r²SCAN gives ErOsSi [Pnma] (remark: 4f moments left out) a magnetic moment of 0.00 μB per formula unit.

r2SCAN+rVV10 gives NbRu2Pt [P4/mmm] a total magnetic moment per formula unit of 0.00 μB.